DFT results

r2SCAN predicts that TlF (Pm-3m) has a cell volume (2 atoms) of 37.76 Å³.
r2SCAN gives ordered Al0.5In0.5N (P3m1) a cell volume (4 atoms) of 51.69 Å³.
BLYP predicts that Ti4CN3 (Pm-3m) has a cell volume (8 atoms) of 80.43 Å³ and a volume per atom of 10.05 Å³.
r2SCAN gives Na2TlGdO4 (Fmmm) a cell volume of 881.9 Å³, a number of atoms in the cell of 64 and a volume per atom of 13.78 Å³.